Computed values

compound; symmetry; functional; remark; result
orthorhombic NiMo2B2; -; r2SCAN; -; net magnetic moment per f.u. 0.00 μ_B
PdCo6; C2/m; r2SCAN-L; another spin order may be lower; total magnetic moment 10.49 μB per formula unit
SnNaCsTe2; I-4m2, No. 119; r2SCAN; -; total magnetic moment 0.00 μB per formula unit
WLiRbO4; P63, No. 173; r2SCAN; -; net magnetic moment 0.00 μB/formula unit
Hg4YRb; P6/mmm, No. 191; r2SCAN; -; magnetic moment 0.00 μB per formula unit
Ti4Bi2Pb2O13; Imm2, No. 44; r2SCANh; -; net magnetic moment per f.u. 0.00 μ_B
Co2O; P-31m, No. 162; r2SCAN; another spin order may be lower; net moment per formula unit 4.41 μB
NbTa7S2; P4/nmm, No. 129; r2SCAN+rVV10; -; magnetic moment 0.00 μB/formula unit
ErTaC2; R-3m; WC; other calculations of this phase find no net moment; magnetic moment per formula unit 2.77 μB
ZnCoPb2S4; P4/mmm, No. 123; optB86b-vdW; another spin order may be lower; magnetic moment 1.61 μB/formula unit
Al2SnB2O6F2; I41/amd, No. 141; HSE06; -; total spin moment 0.00 μB per formula unit
CrFe3O6; R-3, No. 148; r2SCAN; -; net magnetic moment 2.0 μB per formula unit